[DD-r2SCANH with spin-orbit coupling] Ca3(SeO3)2Cl2 in #12: calculated electronic band gap = 7.4 eV
[r2SCAN meta-GGA] Ba3Pd2Ag4Ge6 in #139: formation enthalpy = -0.5 eV/atom
[HSE06@PBE] silver nitrate (AgNO3) in #167: calculated electronic band gap = 3.2 eV
[optB88-vdW] HfZrS2Te2 in #6, freestanding sheet, 2 layers: energy of cleavage = 0.4 J m-2
[WC] VZn3 in #221: lowest q = 0 optical phonon frequency ν_opt (minus sign if imaginary) = 181.4 cm⁻¹
[rev-vdW-DF2] PbGeCTe in P3m1, sheet, 3 layers: energy of cleavage = 0.5 J m-2
[r2SCAN meta-GGA] Ca2ReH6 in #225: magnetization M = 0.0 Bohr magnetons per atom
[r2SCAN+rVV10] Pb2CdI6 in #164: volume per atom = 40 Å³/atom
[r2SCAN meta-GGA] MgZrN2 in #141, gap: HSE06, wavelength: 589, thickness: 500: calculated Kane energy at the minimum direct band gap = 0.00 eV
[r2SCAN meta-GGA] LaAgTiO4 in #129: ρ = 6.37 g/cm^3, cohesive energy (E_coh) = 6.07 eV/atom
[PBEsol+D3] MgZnSe2 in #156, +2% biaxial strain in the (0001) plane, other dimensions held: direction-averaged hole mass mh (harmonic mean) = 0.360 mₑ, energy difference ΔE with respect to the unstrained lattice = 7.681 meV/atom, avg. in-plane stress (+ = tension) = 2.485 GPa
[HSE06 hybrid DFT] CsK2FeH6 in I4/mmm: calculated Eg^dir = 3.08 eV